First-principles data

Eu3HgSTe3 (R3m) by MACE-MPA-0 (machine-learned potential) => volume 31 Å³ per atom
HgZnS2 (Pmn21) by r²SCAN => largest Pockels coefficient 9.91 pm/V, largest n3r 182 pm/V, largest n3r over the permittivity along the field 12.4 pm/V
(SiO<sub>2</sub>)<sub>0.9</sub>(MgO)<sub>0.1</sub> glass by r²SCAN+rVV10 (remark: a learned potential made the glass) => density 2.35 g/cm³
YCd<sub>3</sub> (Cmcm), external pressure of 2 GPa by GGA-PBEsol => density of states within about 0.2 eV of the Fermi level 0.572 states/eV per atom
Pm-3m HfIr<sub>3</sub>(110) on top of Cc Cu<sub>2</sub>GeSe<sub>3</sub>(010) by r²SCAN+rVV10 (remark: this method failed a lab check: work of separation) => work of separation 3.02 J/m²
Li<sub>8</sub>Nb<sub>2</sub>O<sub>9</sub> (P-1), Cl dopant on an O site (Cl<sub>O</sub>), crystallographic site 2i, (x, y, z) = (0.42, 0.36, 0.06) by r²SCAN with HSE06 band edges (remark: further charges may be stable) => emission width at 300 K (hole capture at charge 0) 0.69 eV
K<sub>8</sub>At<sub>5</sub>Br<sub>3</sub> (R-3m), Br vacancy (V<sub>Br</sub>) by r²SCAN+rVV10 with HSE06 band edges (remark: further charges may be stable) => transition level above valence band (+1/0) 2.96 eV, transition level below conduction band (+1/0) 1.06 eV
MgHgCd<sub>2</sub>Se<sub>4</sub> (I-42m) by HSE => theoretical least direct gap 1.61 eV, theoretical band gap with spin-orbit coupling 1.48 eV, theoretical least direct gap with spin-orbit coupling 1.48 eV
Nd<sub>2</sub>RhSi<sub>3</sub> (P6/mmm) by r²SCAN => vibrational free energy (50 K) 37 meV/atom, vibrational free energy (100 K) 34 meV/atom, vibrational free energy (200 K) 17 meV/atom, vibrational free energy (298 K) -10 meV/atom, vibrational free energy (600 K) -135 meV/atom, vibrational free energy (1000 K) -360 meV/atom
YSc<sub>4</sub>Pt<sub>5</sub> (P4/mmm) by r²SCAN => mean Bader basin volume (Y) 14.6 Å³, mean Bader basin volume (Sc) 10.0 Å³, mean Bader basin volume (Pt) 25.7 Å³
Ba<sub>2</sub>LaTaO<sub>6</sub> (C2/m), N dopant on an O site (N<sub>O</sub>), 8j site at (0.04, 0.27, 0.31), most favorable growth conditions for the defect by r²SCAN with HSE06 band edges (remark: further charges may be stable) => formation energy with Fermi level at valence band top (charge +3) -3.06 eV, formation energy with Fermi level at valence band top (charge +2) -1.82 eV, formation energy with Fermi level at valence band top (charge +1) 0.09 eV, formation energy with Fermi level at valence band top (charge 0) 2.16 eV, formation energy with Fermi level at valence band top (charge -1) 4.18 eV
VFeSb (F-43m) by r²SCAN+rVV10 => net moment 0.0 μB per atom